Calculated properties

orthorhombic AgAu2Zn (Cmmm); r2SCAN; reflectance at a wavelength of 450 nm: 55 %; reflectance at a wavelength of 550 nm: 75 %; reflectance at a wavelength of 633 nm: 83 %; reflectance at a wavelength of 650 nm: 85 %